Calculated properties

compound, functional, remark, result
PtSSe on Mo0.75W0.25Te2, r²SCAN+rVV10 with HSE06 band edges, this method failed a lab check: barrier for holes, VBO (Mo0.75W0.25Te2 relative to PtSSe) 0.986 eV
SnS/ZrSe2 bilayer, r²SCAN+rVV10 with HSE06 band edges, "unreliable, as it has next to no gap; this method failed a lab check: barrier for holes", VBO (ZrSe2 relative to SnS) -0.497 eV
PbO on SnSe2, r²SCAN+rVV10 with HSE06 band edges, "unreliable, as it has next to no gap; this method failed a lab check: barrier for holes", VBO (SnSe2 relative to PbO) -0.674 eV
HfSeS on PtSeTe, r²SCAN+rVV10 with HSE06 band edges, "unreliable, as it has next to no gap; this method failed a lab check: barrier for holes", VBO (PtSeTe relative to HfSeS) 1.20 eV
WTeSe/W0.25Mo0.75Se2 bilayer, r²SCAN+rVV10 with HSE06 band edges, this method failed a lab check: barrier for holes, VBO (W0.25Mo0.75Se2 relative to WTeSe) -0.135 eV
PtSSe/GaS bilayer, r²SCAN+rVV10 with HSE06 band edges, this method failed a lab check: barrier for holes, VBO (GaS relative to PtSSe) -0.842 eV
CdCl2/SnS2 bilayer, r²SCAN+rVV10 with HSE06 band edges, this method failed a lab check: barrier for holes, VBO (SnS2 relative to CdCl2) 1.54 eV
PbI2/PtSSe bilayer, r²SCAN+rVV10 with HSE06 band edges, this method failed a lab check: barrier for holes, VBO (PtSSe relative to PbI2) 0.786 eV